r2SCAN gives La₄RuAu in C2/c a magnetisation of 0.017 T and a spin polarisation at Fermi level of 1 %.

r2SCAN predicts that Y₈Ge₅S in I4̄ has a magnetisation of 0.067 T and a spin polarisation at Fermi level of 72 %.

r2SCAN gives rutile PdO₂ a magnetisation of 0.049 T and a spin polarisation at Fermi level of -29 %.

r2SCAN predicts that VFe₆Co in P4/mmm has a magnetisation of 1.87 T and a spin polarisation at Fermi level of 0.0 %.

r²SCAN+U gives KNiH₉C₂O₁₀ in P1̄ a magnetisation of 0.11 T.

r²SCAN+rVV10 gives Cs₂NaCu₂Cl₆ in C2/m a magnetisation of 0.038 T and a spin polarisation at Fermi level of -100 %.

r2SCAN gives CsBa(CO3)2 in C2/c a magnetisation of 0.063 T and a spin polarisation at Fermi level of -100 %.

r²SCAN+U gives Ni₂PuO₆ in Pnnm a magnetisation of 0.46 T and a spin polarisation at Fermi level of 100 %.

r2SCAN predicts that GdY₂N₃ in P3̄m1 has a magnetisation of 0.91 T.

r2SCAN predicts that TaW₂MnB₄ in Pmm2 has a magnetisation of 0.39 T and a spin polarisation at Fermi level of 0.0 %.

r²SCAN+rVV10 gives KTc₂Cl₁₁ in P1̄ a magnetisation of 0.14 T and a spin polarisation at Fermi level of 100 %.

r2SCAN gives Na₂NpF₈ in I4/mmm a magnetisation of 0.074 T.

r2SCAN predicts that SrBi₁₅Ti₁₂O₄₈ in P1 has a magnetisation of 0.012 T.

r²SCAN+U predicts that K₃CeSb₂O₆ in P3̄m1 has a magnetisation of 0.049 T.

r2SCAN predicts that CoNi₂Cu in P4/mmm has a magnetisation of 0.84 T and a spin polarisation at Fermi level of -61 %.

r²SCAN+rVV10 predicts that Cs₃LiPu₂Br₉ in P3̄m1 has a magnetisation of 0.24 T and a spin polarisation at Fermi level of 100 %.

r²SCAN+U gives RbBaVF₆ in P3m1 a magnetisation of 0.17 T.

r2SCAN gives Ni₃Pt₇ in P1̄ a magnetisation of 0.43 T and a spin polarisation at Fermi level of -35 %.

r2SCAN predicts that LaSi in Cmcm has a magnetisation of 0.035 T.

r2SCAN gives τ-boride Zr₂Co₂₁B₆ a magnetisation of 1.09 T and a spin polarisation at Fermi level of -63 %.

r2SCAN predicts that NiRh4Ir7 in P-1 has a magnetisation of 0.16 T and a spin polarisation at Fermi level of -9 %.

r2SCAN predicts that Fe₅GaGe₂ in I4/mmm has a magnetisation of 1.52 T and a spin polarisation at Fermi level of -40 %.

r2SCAN gives Ca₂NpVO₆ in P2₁/c a magnetisation of 0.37 T.

r²SCAN+U+rVV10 predicts that AgPbMnBr₆ in P312 has a magnetisation of 0.18 T and a spin polarisation at Fermi level of 61 %.